DFT results

* Mg5Cd (No. 189): GGA-PBEsol bulk modulus K 42 GPa
* NaO4Re (No. 88): GGA-PBEsol bulk modulus K 29 GPa
* NaCl-type thorium monosulphide: r²SCAN bulk modulus K 124 GPa; vs measured: bulk modulus 145 GPa (NaCl type, isothermal, average of Murnaghan and Birch fits, high-pressure synchrotron XRD)
* EuLu2O4 (No. 62): r²SCAN bulk modulus K 135 GPa